cubic MoPt₃ [Pm3̄m] | DFT (PBEsol) | cell volume: 60.27 Å³ | number of formula units Z: 1
hexagonal GdCr₆Ge₆ [P6/mmm] | PBE+U | volume of the unit cell: 189.2 Å³ | number of atoms in the cell: 13
tetragonal MgZnF₄ [P4̄2₁m] | SevenNet-l3i5 (machine-learned potential) | cell volume V: 141.1 Å³ | number of formula units Z: 2
A15 Nb3Ga [Pm-3n] | SevenNet-0 (machine-learned potential) | unit cell volume: 140.3 Å³ | number of formula units Z: 2